SrBiBS4 (C2/m), negative charge carriers (e⁻)
functional: HSE06 + SOC
thermoelectric power at 600 K and a carrier density of 1e+18 cm⁻³: -683 uV/K
thermoelectric power at 600 K and a carrier density of 1e+19 cm⁻³: -485 uV/K
thermoelectric power at 600 K and a carrier density of 1e+20 cm⁻³: -287 uV/K
thermoelectric power at 600 K and a carrier density of 1e+21 cm⁻³: -106 uV/K

Mg3ZnTe4 (P-43m), p-type carriers
functional: r²SCAN + SOC
thermoelectric power at 600 K and a carrier density of 1e+18 cm⁻³: 626 uV/K
thermoelectric power at 600 K and a carrier density of 1e+19 cm⁻³: 428 uV/K
thermoelectric power at 600 K and a carrier density of 1e+20 cm⁻³: 237 uV/K
thermoelectric power at 600 K and a carrier density of 1e+21 cm⁻³: 90 uV/K

InAsS (P2_1/m), negative charge carriers (e⁻)
functional: r²SCAN + SOC
remark: The undoped crystal's own electrons and holes change the coefficient by 10 μV/K or more up to 10²⁰ per cm³ at 300 K, up to 10²⁰ at 600 K and up to 10²¹ at 900 K, and the second set's often at heavier doping and lower temperature too. Those values hang on the overlap, and on giving electrons and holes the same relaxation time. r2SCAN can close a real gap. HSE06 gives these bands no gap
thermoelectric power at 600 K and a carrier density of 1e+20 cm⁻³: -26 uV/K
thermoelectric power at 600 K and a carrier density of 1e+21 cm⁻³: -75 uV/K

Ca2MgBiSb (Cmc21), electrons
functional: r²SCAN + SOC
remark: The undoped crystal's own electrons and holes change the coefficient by 10 μV/K or more up to 10¹⁹ per cm³ at 600 K and up to 10¹⁹ at 900 K, and the second set's often at heavier doping and lower temperature too. Those values hang on the gap, and on giving electrons and holes the same relaxation time. r2SCAN usually makes a gap too narrow. HSE06 gives these bands a gap of 0.35 eV
thermoelectric power at 600 K and a carrier density of 1e+18 cm⁻³: -116 uV/K
thermoelectric power at 600 K and a carrier density of 1e+19 cm⁻³: -270 uV/K
thermoelectric power at 600 K and a carrier density of 1e+20 cm⁻³: -116 uV/K

YAlC (Cmcm), p-type carriers
functional: HSE06 + SOC
thermoelectric power at 600 K and a carrier density of 1e+18 cm⁻³: -15 uV/K
thermoelectric power at 600 K and a carrier density of 1e+19 cm⁻³: -15 uV/K
thermoelectric power at 600 K and a carrier density of 1e+20 cm⁻³: -15 uV/K
thermoelectric power at 600 K and a carrier density of 1e+21 cm⁻³: 2 uV/K

SrLaAlS4 (P2_1/m), p-type carriers
functional: r²SCAN + SOC
thermoelectric power at 600 K and a carrier density of 1e+18 cm⁻³: 636 uV/K
thermoelectric power at 600 K and a carrier density of 1e+19 cm⁻³: 438 uV/K
thermoelectric power at 600 K and a carrier density of 1e+20 cm⁻³: 242 uV/K
thermoelectric power at 600 K and a carrier density of 1e+21 cm⁻³: 66 uV/K

MoO2Cl2·H2O (Pmn21), electrons
functional: HSE06 + SOC
thermoelectric power at 600 K and a carrier density of 1e+18 cm⁻³: -784 uV/K
thermoelectric power at 600 K and a carrier density of 1e+19 cm⁻³: -586 uV/K
thermoelectric power at 600 K and a carrier density of 1e+20 cm⁻³: -387 uV/K
thermoelectric power at 600 K and a carrier density of 1e+21 cm⁻³: -183 uV/K

SrP2 (P2_1/c), negative charge carriers (e⁻)
functional: r²SCAN + SOC
remark: The undoped crystal's own electrons and holes change the coefficient by 10 μV/K or more up to 10¹⁸ per cm³ at 900 K, and the second set's often at heavier doping and lower temperature too. Those values hang on the gap, and on giving electrons and holes the same relaxation time. r2SCAN usually makes a gap too narrow. HSE06 gives these bands a gap of 1.44 eV
thermoelectric power at 600 K and a carrier density of 1e+18 cm⁻³: -550 uV/K
thermoelectric power at 600 K and a carrier density of 1e+19 cm⁻³: -354 uV/K
thermoelectric power at 600 K and a carrier density of 1e+20 cm⁻³: -183 uV/K
thermoelectric power at 600 K and a carrier density of 1e+21 cm⁻³: -90 uV/K

Li2La2Si3 (Cmcm), holes
functional: r²SCAN + SOC
remark: The undoped crystal's own electrons and holes change the coefficient by 10 μV/K or more up to 10²⁰ per cm³ at 300 K, up to 10²¹ at 600 K and up to 10²¹ at 900 K, and the second set's often at heavier doping and lower temperature too. Those values, of which some even have their sign reversed, hang on the overlap, and on giving electrons and holes the same relaxation time. r2SCAN can close a real gap. HSE06 gives these bands no gap
thermoelectric power at 600 K and a carrier density of 1e+18 cm⁻³: -13 uV/K
thermoelectric power at 600 K and a carrier density of 1e+19 cm⁻³: -12 uV/K
thermoelectric power at 600 K and a carrier density of 1e+20 cm⁻³: -6 uV/K
thermoelectric power at 600 K and a carrier density of 1e+21 cm⁻³: 24 uV/K

Sn5TeS4 (C2/m), negative charge carriers (e⁻)
functional: r²SCAN + SOC
remark: The undoped crystal's own electrons and holes change the coefficient by 10 μV/K or more up to 10¹⁹ per cm³ at 300 K, up to 10²⁰ at 600 K and up to 10²⁰ at 900 K, and the second set's often at heavier doping and lower temperature too. Those values, of which some even have their sign reversed, hang on the gap, and on giving electrons and holes the same relaxation time. r2SCAN can close a real gap. HSE06 gives these bands no gap
thermoelectric power at 600 K and a carrier density of 1e+18 cm⁻³: -11 uV/K
thermoelectric power at 600 K and a carrier density of 1e+19 cm⁻³: -75 uV/K
thermoelectric power at 600 K and a carrier density of 1e+20 cm⁻³: -146 uV/K
thermoelectric power at 600 K and a carrier density of 1e+21 cm⁻³: -61 uV/K

CaPb2UO6 (P2_1/c), negative charge carriers (e⁻)
functional: HSE06 + SOC
remark: The electrons are so heavy that they may hop rather than move in bands, which the calculation assumes
thermoelectric power at 600 K and a carrier density of 1e+18 cm⁻³: -805 uV/K
thermoelectric power at 600 K and a carrier density of 1e+19 cm⁻³: -606 uV/K
thermoelectric power at 600 K and a carrier density of 1e+20 cm⁻³: -408 uV/K
thermoelectric power at 600 K and a carrier density of 1e+21 cm⁻³: -208 uV/K

Zn2Sn2Sb3P (C2), negative charge carriers (e⁻)
functional: HSE06 + SOC
thermoelectric power at 600 K and a carrier density of 1e+18 cm⁻³: -442 uV/K
thermoelectric power at 600 K and a carrier density of 1e+19 cm⁻³: -256 uV/K
thermoelectric power at 600 K and a carrier density of 1e+20 cm⁻³: -122 uV/K
thermoelectric power at 600 K and a carrier density of 1e+21 cm⁻³: -66 uV/K

SrCa5Se6 (C2/m), electrons
functional: r²SCAN + SOC
thermoelectric power at 600 K and a carrier density of 1e+18 cm⁻³: -585 uV/K
thermoelectric power at 600 K and a carrier density of 1e+19 cm⁻³: -387 uV/K
thermoelectric power at 600 K and a carrier density of 1e+20 cm⁻³: -198 uV/K
thermoelectric power at 600 K and a carrier density of 1e+21 cm⁻³: -57 uV/K

Ga3AlO6 (P-1), electrons
functional: HSE06 + SOC
thermoelectric power at 600 K and a carrier density of 1e+18 cm⁻³: -433 uV/K
thermoelectric power at 600 K and a carrier density of 1e+19 cm⁻³: -240 uV/K
thermoelectric power at 600 K and a carrier density of 1e+20 cm⁻³: -85 uV/K

MgCrO4 (C2/m), p-type carriers
functional: HSE06 + SOC
remark: The holes are so heavy that they may hop rather than move in bands, which the calculation assumes
thermoelectric power at 600 K and a carrier density of 1e+18 cm⁻³: 802 uV/K
thermoelectric power at 600 K and a carrier density of 1e+19 cm⁻³: 603 uV/K
thermoelectric power at 600 K and a carrier density of 1e+20 cm⁻³: 405 uV/K
thermoelectric power at 600 K and a carrier density of 1e+21 cm⁻³: 203 uV/K

BaLaCuSeS2 (Cmcm), p-type carriers
functional: r²SCAN + SOC
thermoelectric power at 600 K and a carrier density of 1e+18 cm⁻³: 693 uV/K
thermoelectric power at 600 K and a carrier density of 1e+19 cm⁻³: 495 uV/K
thermoelectric power at 600 K and a carrier density of 1e+20 cm⁻³: 305 uV/K
thermoelectric power at 600 K and a carrier density of 1e+21 cm⁻³: 146 uV/K

CdI2-type ZrTe2, p-type carriers
functional: HSE06 + SOC
thermoelectric power at 600 K and a carrier density of 1e+18 cm⁻³: -29 uV/K
thermoelectric power at 600 K and a carrier density of 1e+19 cm⁻³: -29 uV/K
thermoelectric power at 600 K and a carrier density of 1e+20 cm⁻³: -24 uV/K
thermoelectric power at 600 K and a carrier density of 1e+21 cm⁻³: 23 uV/K

LaIrGe3 (I4mm), negative charge carriers (e⁻)
functional: HSE06 + SOC
thermoelectric power at 600 K and a carrier density of 1e+18 cm⁻³: 2 uV/K
thermoelectric power at 600 K and a carrier density of 1e+19 cm⁻³: 2 uV/K
thermoelectric power at 600 K and a carrier density of 1e+20 cm⁻³: 2 uV/K
thermoelectric power at 600 K and a carrier density of 1e+21 cm⁻³: 1 uV/K

Rb2KInF6 (Fm-3m), holes
functional: r²SCAN + SOC
thermoelectric power at 600 K and a carrier density of 1e+18 cm⁻³: 847 uV/K
thermoelectric power at 600 K and a carrier density of 1e+19 cm⁻³: 649 uV/K
thermoelectric power at 600 K and a carrier density of 1e+20 cm⁻³: 450 uV/K
thermoelectric power at 600 K and a carrier density of 1e+21 cm⁻³: 250 uV/K

Ca2MgWN4 (Pmn21), holes
functional: r²SCAN + SOC
thermoelectric power at 600 K and a carrier density of 1e+18 cm⁻³: 725 uV/K
thermoelectric power at 600 K and a carrier density of 1e+19 cm⁻³: 526 uV/K
thermoelectric power at 600 K and a carrier density of 1e+20 cm⁻³: 330 uV/K
thermoelectric power at 600 K and a carrier density of 1e+21 cm⁻³: 151 uV/K

AgAsS (Pnma), p-type carriers
functional: r²SCAN + SOC
remark: The undoped crystal's own electrons and holes change the coefficient by 10 μV/K or more up to 10¹⁸ per cm³ at 300 K, up to 10¹⁹ at 600 K and up to 10²⁰ at 900 K, and the second set's often at heavier doping and lower temperature too. Those values, of which some even have their sign reversed, hang on the gap, and on giving electrons and holes the same relaxation time. r2SCAN usually makes a gap too narrow. HSE06 gives these bands a gap of 0.60 eV
thermoelectric power at 600 K and a carrier density of 1e+18 cm⁻³: -51 uV/K
thermoelectric power at 600 K and a carrier density of 1e+19 cm⁻³: 37 uV/K
thermoelectric power at 600 K and a carrier density of 1e+20 cm⁻³: 116 uV/K
thermoelectric power at 600 K and a carrier density of 1e+21 cm⁻³: 72 uV/K

PbFCl-type SmOCl, p-type carriers
functional: r²SCAN + SOC
thermoelectric power at 600 K and a carrier density of 1e+18 cm⁻³: 820 uV/K
thermoelectric power at 600 K and a carrier density of 1e+19 cm⁻³: 622 uV/K
thermoelectric power at 600 K and a carrier density of 1e+20 cm⁻³: 424 uV/K
thermoelectric power at 600 K and a carrier density of 1e+21 cm⁻³: 235 uV/K

Cu2O (Pn-3m), negative charge carriers (e⁻)
functional: HSE06 + SOC
thermoelectric power at 600 K and a carrier density of 1e+18 cm⁻³: -565 uV/K
thermoelectric power at 600 K and a carrier density of 1e+19 cm⁻³: -368 uV/K
thermoelectric power at 600 K and a carrier density of 1e+20 cm⁻³: -181 uV/K
thermoelectric power at 600 K and a carrier density of 1e+21 cm⁻³: -62 uV/K

CaSeO3 (P2_1/c), negative charge carriers (e⁻)
functional: HSE06 + SOC
thermoelectric power at 600 K and a carrier density of 1e+18 cm⁻³: -674 uV/K
thermoelectric power at 600 K and a carrier density of 1e+19 cm⁻³: -476 uV/K
thermoelectric power at 600 K and a carrier density of 1e+20 cm⁻³: -280 uV/K
thermoelectric power at 600 K and a carrier density of 1e+21 cm⁻³: -113 uV/K